We ran a calculation of effective masses (r2SCAN on HSE06's structure, without spin-orbit coupling) on SiP2O7 in P63/m and found that its absolute CBM offset between spin channels is 0.00 eV, its interband spacing to the next-higher band at the electron band edge is 1.33 eV, its minimum splitting between the top two valence bands near the VBM is 0.00 eV, its hole effective mass in the lightest direction is 1.56 m₀, its largest principal effective mass of holes is 4.84 m₀ and its depth of the highest opposite-spin valence state below the valence band maximum is 0.00 eV.